{"formula": "CuAl4GaO8", "sg": "R3m", "xc": "LDA", "remark": "doubtful: it includes the strain energy of another functional's geometry", "formation energy referenced to the F-43m phases of CuGa5O8 and CuAl5O8 [meV per atom]": 17.71}